Simulation summary

Crystal, Symmetry, Functional, Result
fluoborite (Mg3(BO3)F3), -, r2SCAN meta-GGA, principal component of the electric field gradient at the fluorine site -4.27 ×10²¹ V/m²; F quadrupolar asymmetry parameter ηQ 0.07
Co1 Zn4, I4/m, r2SCAN meta-GGA, shear elastic modulus 52.6 GPa; elastic modulus (E) 138 GPa; negative ratio of transverse to axial strain 0.31; ρ 8.21 g cm⁻³; bulk modulus 121 GPa; universal elastic anisotropy index 3.3
Ca5 In1, C2/m, r2SCAN meta-GGA, energy above the convex hull 68 meV/atom; cohesive energy Ec 2.33 eV/atom; ρ 2.29 g cm⁻³
Co1 O13 Te6, P-1, HSE06 hybrid DFT, maximum absolute local magnetic moment on Co (atomic-sphere integration) 2.63 μ_B